Computed values

C8H7CuF3N4O4S (Cc) | r2SCAN+rVV10 | n(Cu 3d) per atom summed over filled states: 9.2 | VBM-referenced center of mass of the occupied Cu 3d partial DOS: -1.84 eV | n(C 2p) per atom summed over filled states: 2.5 | VBM-referenced center of mass of the occupied C 2p partial DOS: -6.04 eV | n(O 2p) per atom summed over filled states: 4.9 | VBM-referenced center of mass of the occupied O 2p partial DOS: -3.68 eV
C15H17NO2 (P-1) | r2SCAN+rVV10 | n(N 2p) per atom summed over filled states: 3.1 | VBM-referenced center of mass of the occupied N 2p partial DOS: -6.43 eV
LuV2Al20 (Fd-3m) | r2SCAN | n(Lu 5d) per atom summed over filled states: 2.5 | centre of gravity of the occupied Lu 5d states with respect to the Fermi energy: -3.21 eV | n(Lu 4f) per atom summed over filled states: 14 | centre of gravity of the occupied Lu 4f states with respect to the Fermi energy: -5.50 eV | n(V 3d) per atom summed over filled states: 4.4 | centre of gravity of the occupied V 3d states with respect to the Fermi energy: -2.14 eV
Cu3Ga (Pm-3m) | r2SCAN | n(Cu 3d) per atom summed over filled states: 9.7 | centre of gravity of the occupied Cu 3d states with respect to the Fermi energy: -3.43 eV | n(Ga 4s) per atom summed over filled states: 1.3 | centre of gravity of the occupied Ga 4s states with respect to the Fermi energy: -7.22 eV | n(Ga 4p) per atom summed over filled states: 2.8 | centre of gravity of the occupied Ga 4p states with respect to the Fermi energy: -4.13 eV
Zn2In3Ga4 (C2/m) | r2SCAN | n(Ga 4s) per atom summed over filled states: 1.2 | centre of gravity of the occupied Ga 4s states with respect to the Fermi energy: -5.96 eV | n(Ga 4p) per atom summed over filled states: 2.2 | centre of gravity of the occupied Ga 4p states with respect to the Fermi energy: -3.61 eV
6H-CdI2 (P3m1) | r2SCAN+rVV10 | n(Cd 4d) per atom summed over filled states: 10 | VBM-referenced center of mass of the occupied Cd 4d partial DOS: -7.71 eV | n(I 5p) per atom summed over filled states: 5.5 | VBM-referenced center of mass of the occupied I 5p partial DOS: -1.47 eV
(NH4)2Cu(PO3F)2·2H2O (C2/m) | r2SCAN+U+rVV10 | n(N 2p) per atom summed over filled states: 4.2 | VBM-referenced center of mass of the occupied N 2p partial DOS: -7.56 eV | n(H 1s) per atom summed over filled states: 0.4 | VBM-referenced center of mass of the occupied H 1s partial DOS: -7.64 eV | n(Cu 3d) per atom summed over filled states: 9.1 | VBM-referenced center of mass of the occupied Cu 3d partial DOS: -3.16 eV
FeRuSi2 (P4/mmm) | r2SCAN | n(Fe 3d) per atom summed over filled states: 7.2 | centre of gravity of the occupied Fe 3d states with respect to the Fermi energy: -2.41 eV | n(Ru 4d) per atom summed over filled states: 7.6 | centre of gravity of the occupied Ru 4d states with respect to the Fermi energy: -3.59 eV | n(Si 3p) per atom summed over filled states: 2.7 | centre of gravity of the occupied Si 3p states with respect to the Fermi energy: -5.75 eV
LaPtIn6 (P4/mmm) | r2SCAN | n(In 5s) per atom summed over filled states: 1.0 | centre of gravity of the occupied In 5s states with respect to the Fermi energy: -6.25 eV | n(In 5p) per atom summed over filled states: 2.1 | centre of gravity of the occupied In 5p states with respect to the Fermi energy: -3.49 eV
BaMnIrO6 (P312) | r2SCAN+U | n(O 2p) per atom summed over filled states: 4.9 | VBM-referenced center of mass of the occupied O 2p partial DOS: -3.33 eV
Ca4AlSn3 (I4/mcm) | r2SCAN | n(Al 3p) per atom summed over filled states: 2.1 | centre of gravity of the occupied Al 3p states with respect to the Fermi energy: -4.23 eV | n(Sn 5s) per atom summed over filled states: 1.6 | centre of gravity of the occupied Sn 5s states with respect to the Fermi energy: -7.37 eV | n(Sn 5p) per atom summed over filled states: 3.9 | centre of gravity of the occupied Sn 5p states with respect to the Fermi energy: -2.07 eV
Pd6Cu2Si (P42/mnm) | r2SCAN | n(Pd 4d) per atom summed over filled states: 9.4 | centre of gravity of the occupied Pd 4d states with respect to the Fermi energy: -2.91 eV | n(Cu 3d) per atom summed over filled states: 9.8 | centre of gravity of the occupied Cu 3d states with respect to the Fermi energy: -2.22 eV | n(Si 3p) per atom summed over filled states: 2.6 | centre of gravity of the occupied Si 3p states with respect to the Fermi energy: -5.00 eV
Ba(OH)Br (P63mc) | r2SCAN | n(Br 4p) per atom summed over filled states: 5.8 | VBM-referenced center of mass of the occupied Br 4p partial DOS: -0.71 eV
CaMg11Zn (C2/m) | r2SCAN | n(Zn 3d) per atom summed over filled states: 10 | centre of gravity of the occupied Zn 3d states with respect to the Fermi energy: -7.46 eV
Dy2ZnS4 (Pnma) | r2SCAN | n(Dy 5d) per atom summed over filled states: 1.7 | n(Zn 3d) per atom summed over filled states: 10 | VBM-referenced center of mass of the occupied Zn 3d partial DOS: -5.92 eV | n(S 3p) per atom summed over filled states: 4.9 | VBM-referenced center of mass of the occupied S 3p partial DOS: -1.82 eV
RbScIn2Br6 (R-3) | r2SCAN+rVV10 | n(Rb 4p) per atom summed over filled states: 6.0 | VBM-referenced center of mass of the occupied Rb 4p partial DOS: -9.95 eV | n(Sc 3d) per atom summed over filled states: 1.5 | n(In 5s) per atom summed over filled states: 1.9 | VBM-referenced center of mass of the occupied In 5s partial DOS: -2.09 eV | n(In 5p) per atom summed over filled states: 0.8
Ba2Pt3Ga (Pmm2) | r2SCAN | n(Ga 4p) per atom summed over filled states: 2.2 | centre of gravity of the occupied Ga 4p states with respect to the Fermi energy: -2.83 eV
RbPO2F2 (Pnma) | r2SCAN | n(F 2p) per atom summed over filled states: 5.5 | VBM-referenced center of mass of the occupied F 2p partial DOS: -4.94 eV
Y2ScZn3 (P-3m1) | r2SCAN | n(Y 4d) per atom summed over filled states: 2.7 | centre of gravity of the occupied Y 4d states with respect to the Fermi energy: -1.78 eV | n(Sc 3d) per atom summed over filled states: 1.9 | centre of gravity of the occupied Sc 3d states with respect to the Fermi energy: -1.44 eV | n(Zn 3d) per atom summed over filled states: 9.9 | centre of gravity of the occupied Zn 3d states with respect to the Fermi energy: -7.20 eV
Cs2CdI2Cl2 (I4/mmm) | r2SCAN+rVV10 | n(Cs 5p) per atom summed over filled states: 6.0 | VBM-referenced center of mass of the occupied Cs 5p partial DOS: -6.55 eV | n(Cd 4d) per atom summed over filled states: 10 | VBM-referenced center of mass of the occupied Cd 4d partial DOS: -7.20 eV | n(I 5p) per atom summed over filled states: 5.6 | VBM-referenced center of mass of the occupied I 5p partial DOS: -0.47 eV
CeYP2 (R-3m) | r2SCAN | n(Ce 5d) per atom summed over filled states: 2.1 | n(Ce 4f) per atom summed over filled states: 1.1 | centre of gravity of the occupied Ce 4f states with respect to the Fermi energy: -0.37 eV | n(Y 4d) per atom summed over filled states: 1.9 | n(P 3p) per atom summed over filled states: 3.9 | centre of gravity of the occupied P 3p states with respect to the Fermi energy: -2.33 eV
CaLaRhCu (Amm2) | r2SCAN | n(Cu 3d) per atom summed over filled states: 9.8 | centre of gravity of the occupied Cu 3d states with respect to the Fermi energy: -3.10 eV
Sc4InSe6 (Cmcm) | r2SCAN | n(Sc 3d) per atom summed over filled states: 1.7 | n(In 5s) per atom summed over filled states: 1.8 | centre of gravity of the occupied In 5s states with respect to the Fermi energy: -3.42 eV | n(In 5p) per atom summed over filled states: 1.1 | n(Se 4p) per atom summed over filled states: 4.7 | centre of gravity of the occupied Se 4p states with respect to the Fermi energy: -4.02 eV
SrAu2F8 (I422) | r2SCAN | n(Au 5d) per atom summed over filled states: 8.6 | VBM-referenced center of mass of the occupied Au 5d partial DOS: -2.69 eV | n(F 2p) per atom summed over filled states: 5.6 | VBM-referenced center of mass of the occupied F 2p partial DOS: -2.80 eV
K2Se2O5 (P1) | r2SCAN | n(K 3p) per atom summed over filled states: 6.0 | VBM-referenced center of mass of the occupied K 3p partial DOS: -11.60 eV | n(Se 4p) per atom summed over filled states: 2.2 | VBM-referenced center of mass of the occupied Se 4p partial DOS: -4.57 eV | n(O 2p) per atom summed over filled states: 4.9 | VBM-referenced center of mass of the occupied O 2p partial DOS: -2.30 eV
Ba(OCN)I (Pnma) | r2SCAN | n(Ba 5p) per atom summed over filled states: 6.0 | VBM-referenced center of mass of the occupied Ba 5p partial DOS: -11.37 eV | n(C 2p) per atom summed over filled states: 1.9 | VBM-referenced center of mass of the occupied C 2p partial DOS: -4.96 eV | n(O 2p) per atom summed over filled states: 4.7 | VBM-referenced center of mass of the occupied O 2p partial DOS: -4.59 eV
LaSc4Ag5 (P4/mmm) | r2SCAN | n(La 5d) per atom summed over filled states: 2.5 | centre of gravity of the occupied La 5d states with respect to the Fermi energy: -1.51 eV | n(La 4f) per atom summed over filled states: 0.2 | centre of gravity of the occupied La 4f states with respect to the Fermi energy: -1.29 eV | n(Sc 3d) per atom summed over filled states: 1.8 | centre of gravity of the occupied Sc 3d states with respect to the Fermi energy: -1.76 eV
Ba2RhTiO6 (Fm-3m) | r2SCAN | n(Ba 5p) per atom summed over filled states: 5.9 | centre of gravity of the occupied Ba 5p states with respect to the Fermi energy: -10.85 eV | n(Rh 4d) per atom summed over filled states: 7.0 | centre of gravity of the occupied Rh 4d states with respect to the Fermi energy: -3.47 eV | n(Ti 3d) per atom summed over filled states: 2.1 | centre of gravity of the occupied Ti 3d states with respect to the Fermi energy: -3.82 eV
Pt8Zn2As (P4/mmm) | r2SCAN | n(As 4p) per atom summed over filled states: 3.5 | centre of gravity of the occupied As 4p states with respect to the Fermi energy: -5.39 eV
HfTi2 (P6/mmm) | r2SCAN | n(Hf 5d) per atom summed over filled states: 3.1 | centre of gravity of the occupied Hf 5d states with respect to the Fermi energy: -1.78 eV | n(Ti 3d) per atom summed over filled states: 2.9 | centre of gravity of the occupied Ti 3d states with respect to the Fermi energy: -1.33 eV
Mg2ZrZn6 (P6/mmm) | r2SCAN | n(Zr 4d) per atom summed over filled states: 3.8 | centre of gravity of the occupied Zr 4d states with respect to the Fermi energy: -1.76 eV | n(Zn 3d) per atom summed over filled states: 10 | centre of gravity of the occupied Zn 3d states with respect to the Fermi energy: -7.53 eV
Ti2AgAl (P4/mmm) | r2SCAN | n(Ti 3d) per atom summed over filled states: 3.0 | centre of gravity of the occupied Ti 3d states with respect to the Fermi energy: -1.52 eV | n(Ag 4d) per atom summed over filled states: 9.7 | centre of gravity of the occupied Ag 4d states with respect to the Fermi energy: -5.30 eV | n(Al 3p) per atom summed over filled states: 2.5 | centre of gravity of the occupied Al 3p states with respect to the Fermi energy: -3.09 eV